DFT results

* Hf5Si3 in P63/mcm, hexagonal: DFT (r2SCAN) ρ 11.06 g/cm3, energy relative to competing phases 38 meV atom⁻¹, atomisation energy per atom 6.51 eV atom⁻¹, electronic DOS g(EF) 0.36 per eV per atom; vs experiment: density 10.837 g/cm³ (X-ray)